DFT results

Within r2SCAN+U, BaFe(PO4)(OH) (P212121) is found to have an effective mass of electrons along the crystallographic b axis of 40 m_e.